compound & space group & case & method & result \\
\hline
rock-salt PbSe & - & - & r2SCAN+rVV10 & frequency of the softest optical mode at the Brillouin-zone center 44 1/cm; max. Gamma-point phonon frequency (incl. LO/TO splitting) 148 1/cm \\
Sr2Sb & I4/mmm & - & r2SCAN+rVV10 & −ε′/ε″ (532 nm) 0.00; 532 nm reflectivity 33 %; visible light transmission (VLT) at 10 nm film thickness 56 %; reflectance contrast between polarisations at 532 nm 1 points \\
GaPO4 & C2221 & (110) surface, 9.7 Å film & LDA & ⟨dNN⟩ 1.586 Å; slab thickness d between the centres of the outermost atoms 7.129 Å; shortest interatomic distance d_min 1.517 Å \\
BiHg2O4B & Cm, No. 8 & - & r2SCAN+rVV10 & formation energy per atom -1.31 eV per atom \\